| Compound | Symmetry | Case | Theory | Ionization energy of the lowest-energy surface (HSE06) [eV] | Depth of the HSE06 conduction band minimum below the vacuum level [eV] |
|---|---|---|---|---|---|
| hexagonal ordered W0.25Mo0.75Se2 | P-6m2, no. 187 | (0001) face | HSE06, as a correction to r²SCAN+rVV10 | 5.11 | 3.99 |